DFT results

| crystal | space group | theory | remark | result |
|---|---|---|---|---|
| ErPtBi | F-43m | LDA+U+SOC | another spin order may be lower | magnetic moment 2.83 μB per formula unit |
| CaMg3S4 | Pmn21 | r2SCANh | - | total spin moment 0.00 μB per formula unit |
| BeCd4S5 | I-4, No. 82 | DFT (r2SCAN) | - | net moment 0.00 μB/formula unit |
| Al2BaSi2 | Pnma, No. 62 | DFT (r2SCAN) | - | magnetic moment 0.00 μB per formula unit |
| NaCuMnTeSe | P3m1 | hybrid DFT (HSE06) | another spin order may be lower | net magnetic moment 5.0 μB/formula unit |
| Mg2RuH6 | I4/m | DFT (r2SCAN) | - | total magnetic moment 0.00 μB/formula unit |
| barium ferrate (BaFeO4) | Pnma, No. 62 | r2SCAN+rVV10 | - | net magnetic moment 0.00 μB/formula unit |
| LiScSiO4 | Pnma | DFT (r2SCAN) | - | total magnetic moment per formula unit 0.00 μB |
| CrPd12 | Im-3, No. 204 | WC | not the ground state | magnetic moment 1.17 μB per formula unit |
| Ni3Pd8Pt | P1, No. 1 | DFT (r2SCAN) | another spin order may be lower | net magnetic moment 5.90 μB/formula unit |
| lanthanum vanadite (LaVO3) | Pm-3m, No. 221 | DFT (LDA) | not the ground state; doubtful | total magnetic moment 0.00 μB/formula unit |
| Rb2LiMnH6 | P-3m1 | DFT (r2SCAN) | the magnetic order is undecided | total magnetic moment 2.0 μB per formula unit |
| Fe2O5P | P-1, No. 2 | r2SCAN+U | the magnetic order is undecided | total magnetic moment 4.0 μB/formula unit |
| Ag16MoO32Si7Zn8 | P1, No. 1 | DFT (r2SCAN) | - | total magnetic moment 0.00 μB/formula unit |
| MoReS8W2 | P-6m2, No. 187 | HSE03 | another spin order may be lower | magnetic moment per formula unit 1.00 μB |
| AlCoFeZr | F-43m, No. 216 | DFT (r2SCAN) | - | total spin moment 0.00 μB per formula unit |
| Cu2O4Zn | Fd-3m, No. 227 | AM05+U+SOC | - | net moment 3.99 μB/formula unit |
| CdNa4O3 | Cc, No. 9 | r2SCAN+rVV10 | - | total spin moment per formula unit 0.00 μB |
| yttrium palladium borocarbide (YPd2B2C) | I4/mmm, No. 139 | DFT (r2SCAN) | - | M_tot per f.u. 0.00 μB |
| Co2IrNb | Ama2, No. 40 | BEEF-vdW | other calculations of this phase find no net moment | total spin moment per formula unit 0.64 μB |
| Cr4NiO14Sr5 | C2/m, No. 12 | DFT (r2SCAN) | another spin order may be lower | magnetic moment 10.01 μB/formula unit |
| Br10HfI2Ti3 | Cm, No. 8 | DFT (r2SCAN) | doubtful; another spin order may be lower | total spin moment per formula unit 2.00 μB |
| chalcopyrite-type BeP2Si | - | DFT (r2SCAN) | - | total spin moment per formula unit 0.00 μB |
| In2NiO4 | Fd-3m, No. 227 | rVV10 | another spin order may be lower | total spin moment 2.00 μB/formula unit |